DFT results

## tetragonal HfRu2Sb2Zr (P-4m2)
hybrid DFT (HSE06) results
unit cell volume (6 atoms): 123.5 Å³